DFT results

With r2SCAN, we obtain for Th(HSO4)2(SO4) [P-1] an energy separation between the two highest valence bands of 0.00 eV. Calculations on half-Heusler LuNiBi with r2SCAN yield an energy separation between the two highest valence bands of 0.00 eV. Calculations on tetragonal Rb<sub>2</sub>PoI<sub>6</sub> [I4/m] with r2SCAN+rVV10 yield an energy separation between the two highest valence bands of 0.01 eV. With r2SCAN, we obtain for Rb2GeF4 [Cmcm] an energy separation between the two highest valence bands of 1.27 eV. Calculations on trigonal Rb<sub>3</sub>Er(PO<sub>4</sub>)<sub>2</sub> [P-3m1] with r2SCAN yield an energy separation between the two highest valence bands of 0.00 eV. With r2SCAN+rVV10, we obtain for orthorhombic CaLaCuTe<sub>2</sub>Se [Cmcm] an energy separation between the two highest valence bands of 0.08 eV. With r2SCAN+rVV10, we obtain for orthorhombic KLiThSe<sub>3</sub> [Cmcm] an energy separation between the two highest valence bands of 0.00 eV. With r2SCAN, we obtain for cubic K<sub>3</sub>BiO<sub>3</sub> [I-43m] an energy separation between the two highest valence bands of 0.00 eV. Calculations on orthorhombic CaSbF<sub>5</sub> [Pbcm] with r2SCAN yield an energy separation between the two highest valence bands of 0.00 eV. Calculations on BaAcGaS4 [P21/m] with r2SCAN+rVV10 yield an energy separation between the two highest valence bands of 0.26 eV. With r2SCAN+rVV10, we obtain for RbKPdS2 [Imm2] an energy separation between the two highest valence bands of 0.46 eV. Calculations on orthorhombic K<sub>3</sub>VTe<sub>2</sub>Se<sub>2</sub> [Fmm2] with r2SCAN+rVV10 yield an energy separation between the two highest valence bands of 0.14 eV. With r2SCAN, we obtain for tetragonal K<sub>2</sub>AgNbO<sub>4</sub> [I-4] an energy separation between the two highest valence bands of 0.91 eV. With r2SCAN, we obtain for CeCdPN [R-3m] an energy separation between the two highest valence bands of 0.00 eV. Calculations on Rb3TlZn2F8 [P-3m1] with r2SCAN yield an energy separation between the two highest valence bands of 1.36 eV. With r2SCAN, we obtain for orthorhombic Ag<sub>3</sub>Br<sub>2</sub>F [Cmc2<sub>1</sub>] an energy separation between the two highest valence bands of 0.27 eV. Calculations on monoclinic Rb<sub>3</sub>La<sub>2</sub>YSe<sub>6</sub> [C2/m] with r2SCAN+rVV10 yield an energy separation between the two highest valence bands of 0.00 eV. With r2SCAN, we obtain for Rb2Ag(BF4)F2 [P1] an energy separation between the two highest valence bands of 0.67 eV. With r2SCAN, we obtain for trigonal KGaW<sub>2</sub>O<sub>8</sub> [P-3m1] an energy separation between the two highest valence bands of 0.00 eV. With r2SCAN+rVV10, we obtain for tetragonal CsK<sub>2</sub>Ca<sub>2</sub>Cl<sub>7</sub> [I4/mmm] an energy separation between the two highest valence bands of 0.00 eV. With r2SCAN, we obtain for monoclinic Li<sub>3</sub>SnSiO<sub>4</sub>(BO<sub>3</sub>) [P2<sub>1</sub>/m] an energy separation between the two highest valence bands of 0.00 eV. With r2SCAN, we obtain for NaSCN [Pnma] an energy separation between the two highest valence bands of 0.00 eV. Calculations on orthorhombic RbGe<sub>2</sub>N<sub>3</sub> [Cmc2<sub>1</sub>] with r2SCAN yield an energy separation between the two highest valence bands of 0.25 eV. Calculations on Ag2BiAsS4 [Imma] with r2SCAN yield an energy separation between the two highest valence bands of 0.27 eV.